Computed values

[DFT-HSE06] InAl2As2Sb in I-4m2, (100) surface, 6.3 Å film: E_vac − E_VBM = 5.3 eV
[r²SCAN+rVV10] Cs₂AgTaTe₄ in Fddd, (001) slab: E_vac − E_VBM = 4.4 eV
[r²SCAN+U] Bi2NiTiO6 in R3, (11-20) surface, ending in 2 O over O, from the bulk band edges: E_vac − E_VBM = 6.7 eV
[DFT-r2SCAN] HgAuSeF in P21/m, (101) surface: E_vac − E_VBM = 6.3 eV